Calculated properties

GaN(000-1) covered by TiRh₃ | r2SCAN | specific interface energy γi 1.35 J m⁻²
α-bismuth tetratitanate, (20-1) surface, terminated by O (out of BiTiO₂) over BiTiO (out of BiTiO₂) and O | r2SCAN | E_surf 1.0 J m⁻²
La₃Ga₄Ge₄ [P2/m] | r2SCAN | ε2^inter(3 eV) 20 | ε2^inter(5 eV) 8.9
ThRhGa [P-62m], (11-20) surface | r2SCAN | E_surf 1.4 J m⁻²
Ag₃Mo₃O₉(AsO₄) [P-1] | r2SCAN | ΔHf -1.5 eV per atom
LaAgCu₂F₈ [I-4] | r2SCAN | modulus of rigidity (G) 18.8 GPa | Young's modulus 50.5 GPa | lateral contraction ratio ν 0.34 | calculated density 5.29 g/cm3 | B 37.9 GPa | Ranganathan–Ostoja-Starzewski anisotropy index 3.2
MgTaB4 [Immm] | r2SCAN | reflectivity at 450 nm 45 % | reflectivity at 550 nm 48 % | reflectivity at 633 nm 52 % | reflectivity at 650 nm 53 %
GdYBi22Cu8O48 [P1] | r²SCAN+U | ΔHf -1.3 eV per atom
AlSiTe₃ [P-31m], at 600 K | r²SCAN+rVV10 | single-grain lattice thermal conductivity κl (a axis, 100 nm grain) 2.5 W/m-K | b-axis κph within one 100 nm crystallite 2.5 W/m-K | intragranular κ_lat along the c axis (grain size 100 nm) 0.36 W/m-K
C3H12NNaO8P2 [P-1] | r²SCAN+rVV10 | 2p-projected electron count per C site in the occupied bands 2.9 | occupied C 2p band center relative to the valence band maximum -5.10 eV | 3p-projected electron count per P site in the occupied bands 1.3 | occupied P 3p band center relative to the valence band maximum -5.35 eV | 2p-projected electron count per O site in the occupied bands 5.0 | occupied O 2p band center relative to the valence band maximum -3.33 eV
Ba₂Zn₃Sn [Fmmm] | r2SCAN | bulk modulus 35 GPa
Ba₂MgZn₃Si₄ [P-4m2] | r2SCAN | modulus of rigidity (G) 43.9 GPa | Young's modulus 106 GPa | lateral contraction ratio ν 0.21 | calculated density 4.72 g/cm3 | B 61.7 GPa | Ranganathan–Ostoja-Starzewski anisotropy index 0.25
RhPd₂Al₂ [Cmmm] | r2SCAN | 4d-projected local density of states at the Fermi level per eV per rhodium atom 0.10 | 4d-projected local density of states at the Fermi level per eV per palladium atom 0.13 | 3p-projected local density of states at the Fermi level per eV per aluminum atom 0.14
BaMgInAl2 [Imm2], (013) surface, ending in half a plane of Mg over Al | r2SCAN | work function Φ 3.4 eV
TaVGeC [P-3m1] | r2SCAN | elongation of the crystal's equilibrium form 1.18 | ECS flatness 1 | Wulff area ratio A_{hkl}/A_total for the dominant form 38 % | average surface energy of the equilibrium crystal shape 1.996 J m⁻² | E_form (5 nm NP) -0.301 eV per atom | particle sphericity from the Wulff construction 0.94
NbAu₄Zn [P4/mmm] | r2SCAN | magnitude of the Zn quadrupole coupling constant 2.11 MHz | highest Zn NQR frequency 0.633 MHz
Zr₄GeN₂ [Cmcm] | r2SCAN | width of the energy range where the principal components of Re ε differ in sign 0.00 eV | average interband ε₂ between 800 and 2500 nm 38
Sc₃Si₅ [Cmcm], no spin | r2SCAN | cell volume per atom 17 Å^3/atom
Sr₄F₉ [I4/mmm] | r2SCAN | ΔE_hull 40 meV per atom | energy of cohesion 5.04 eV per atom | calculated density 4.39 g/cm3
MgCdTeSe [Cc] | r²SCAN and r²SCAN+rVV10 (remark: signs depend on the cell's orientation) | Pockels coefficient r23 3.13 pm/V | Pockels coefficient r13 -3.07 pm/V | Pockels coefficient r42 2.85 pm/V | Pockels coefficient r51 -2.79 pm/V | Pockels coefficient r53 0.34 pm/V | Pockels coefficient r11 -0.33 pm/V
silver indium tungsten oxide [C2/c] | r²SCAN shifted to the HSE06 gap | E_onset (direct absorption, α = 1/μm) 3.38 eV | calculated offset of the absorption onset above the band gap 0.09 eV | E_onset (direct absorption, α = 10/μm) 3.79 eV | α_dir(589 nm) 0.00 per μm | ideal solar cell efficiency η (thickness L = 0.5 μm, direct absorption) 1.7 %
K₃CaCe₂S₆ [C2/m] | r²SCAN+rVV10 | 3d-projected local density of states at the Fermi level per eV per calcium atom 0.007 | 5d-projected local density of states at the Fermi level per eV per cerium atom 0.005 | 4f-projected local density of states at the Fermi level per eV per cerium atom 5.33 | 3p-projected local density of states at the Fermi level per eV per sulfur atom 0.004
Ba₁₁Nb₆S₂₈ [P1] | r²SCAN+rVV10 | elastic stiffness C11 67.3 GPa | elastic stiffness C12 29.5 GPa | elastic stiffness C13 25.6 GPa | elastic stiffness C22 71.4 GPa | elastic stiffness C23 27.1 GPa | elastic stiffness C33 100 GPa
SrGa₂Te₄ [I422] | HSE06 with spin–orbit coupling | thermoelectric power of the undoped crystal at 600 K with density-of-states scattering -560 uV/K | thermoelectric power of the undoped crystal at 900 K with density-of-states scattering -412 uV/K
YCuZnIn [F-43m] | r2SCAN | 4d-projected electron count per Y site in the occupied bands 2.7 | yttrium 4d band centre (filled states only, Fermi level at zero) -2.73 eV | 3d-projected electron count per Cu site in the occupied bands 9.7 | copper 3d band centre (filled states only, Fermi level at zero) -3.39 eV | 3d-projected electron count per Zn site in the occupied bands 9.9 | zinc 3d band centre (filled states only, Fermi level at zero) -8.04 eV
SiLaAlOx glass (Si:La:Al = 51:36:13) | r²SCAN+rVV10 (remark: a learned potential made the glass; this method failed its lab check; its conductivities tend to be low) | κAF at 100 K 0.359 W/m-K | κAF at 150 K 0.477 W/m-K | κAF at 200 K 0.559 W/m-K | κAF at 250 K 0.617 W/m-K | κAF at 400 K 0.718 W/m-K | κAF at 500 K 0.753 W/m-K
MgSb₂Te₄ [R-3m] | HSE06 with spin–orbit coupling | intrinsic conductivity per unit relaxation time (σ/τ) at T = 300 K 6.3e-05 ×10¹⁸ per Ω m s | intrinsic conductivity per unit relaxation time (σ/τ) at T = 600 K 0.021 ×10¹⁸ per Ω m s | intrinsic conductivity per unit relaxation time (σ/τ) at T = 900 K 0.22 ×10¹⁸ per Ω m s
palladium dibromide [C2/c], holes | r²SCAN with spin–orbit coupling (remark: The undoped crystal's own electrons and holes change the coefficient by 10 μV/K or more up to 10¹⁸ per cm³ at 600 K and up to 10¹⁹ at 900 K, and the second set's often at heavier doping and lower temperature too. Those values, of which some even have their sign reversed, hang on the gap, and on giving electrons and holes the same relaxation time. r2SCAN usually makes a gap too narrow. HSE06 gives these bands a gap of 1.84 eV) | Seebeck coefficient (1e+18 cm⁻³ doping, 900 K) -302 uV/K | Seebeck coefficient (1e+19 cm⁻³ doping, 900 K) 188 uV/K | Seebeck coefficient (1e+20 cm⁻³ doping, 900 K) 380 uV/K | Seebeck coefficient (1e+21 cm⁻³ doping, 900 K) 201 uV/K
K2Cd2SeS2 [C2/m] | r²SCAN+rVV10 | mean K Bader volume 22.1 Å³ | mean Cd Bader volume 21.0 Å³ | mean Se Bader volume 39.1 Å³ | mean S Bader volume 34.3 Å³
MgAlON [Pca2₁], at 600 K | r2SCAN | single-grain lattice thermal conductivity κl (a axis, 100 nm grain) 20 W/m-K | b-axis κph within one 100 nm crystallite 17 W/m-K | intragranular κ_lat along the c axis (grain size 100 nm) 24 W/m-K
CaPdCu [Pnma] | r2SCAN | modulus of rigidity (G) 27 GPa | Young's modulus 73 GPa
Sr₂NiRhO₅ [Cc] | r²SCAN+U | ΔHf -2.0 eV per atom